## monoclinic Al2BiGaO6 [C2/c]
r2SCAN meta-GGA results
m_e*: 1.50 m0

## monoclinic Br6C6 [P2_1/c], (100) biaxial strain, ε = -1.5%
HSE06+D3 results
m_e*: 0.61 m0

## 15R-ZnS [R3m], +1.5% uniaxial strain along [0001]
DFT (PBEsol) results
m_e*: 0.17 m0
experiment: unstrained ZnS (hexagonal (C6v)): electron mass = 0.28 m_e (single crystal)

## BaScCuTe3 [P21/m]
mBEEF results
m_e*: 0.58 m0

## triclinic ordered La2Se1.5S1.5 [P-1], (2,2) superlattice
r2SCAN meta-GGA results
m_e*: 0.55 m0

## trigonal AgF6GeNa [P-31c]
r2SCAN meta-GGA results
m_e*: 0.57 m0

## monoclinic C6H18Cl4P2Si [P2_1/c]
r²SCAN+rVV10 results
m_e*: 3.00 m0

## C16H4F10N4 [P-1], at 2 GPa
r²SCAN+D3(BJ) results
m_e*: 2.49 m0